r2SCAN meta-GGA gives AgGeSbO₅ (#15) a mean Ag on-site force constant of 73 N/m, a mean Ge on-site force constant of 547 N/m, a mean Sb on-site force constant of 567 N/m and a mean O on-site force constant of 253 N/m.
DFT (PBEsol) gives Pd₈Au₂Te (#12) a lowest zone-center optical phonon frequency (negative if imaginary) of 71.79 cm⁻¹.